According to r²SCAN, quasi-harmonic to first order, at constant pressure, with the electrons' part, if any, Fe2Ge2Sm in #139 has a heat capacity at constant pressure at 300 K (r2SCAN) of 121.0 J/(mol K). According to r²SCAN+rVV10, quasi-harmonic to first order, at constant pressure, with the electrons' part, if any, CdZn4Se5 in I-4 has a heat capacity at constant pressure at 300 K (r2SCAN) of 238 J/(mol K). According to r²SCAN, quasi-harmonic to first order, at constant pressure, with the electrons' part, if any, colquiriite lithium calcium hexafluoroaluminate (LiCaAlF6) has a heat capacity at constant pressure at 300 K (r2SCAN) of 181.8 J/(mol K). In experiments on LiCaAlF6 (P-31c), the heat capacity is 176 J/(mol K) (single crystal, Cr-doped). At the r²SCAN, quasi-harmonic to first order, at constant pressure, with the electrons' part, if any level, Zr5Fe24 in I-43m shows a heat capacity at constant pressure at 300 K (r2SCAN) of 693 J/(mol K). According to r²SCAN, quasi-harmonic to first order, at constant pressure, with the electrons' part, if any, N4Ta2Tm in #63 has a heat capacity at constant pressure at 300 K (r2SCAN) of 135.1 J/(mol K). According to r²SCAN, quasi-harmonic to first order, at constant pressure, with the electrons' part, if any, Ba4Si23 in #223 has a heat capacity at constant pressure at 300 K (r2SCAN) of 621 J/(mol K). According to r²SCAN, quasi-harmonic to first order, at constant pressure, with the electrons' part, if any, Nd3PS3 in #161 has a heat capacity at constant pressure at 300 K (r2SCAN) of 166.6 J/(mol K). At the r²SCAN+rVV10, quasi-harmonic to first order, at constant pressure, with the electrons' part, if any level, rock-salt MgS in Fm-3m shows a heat capacity at constant pressure at 300 K (r2SCAN) of 46.0 J/(mol K). When MgS (Fm-3m) is measured, the heat capacity is 45.6 J/(mol K) (298 K).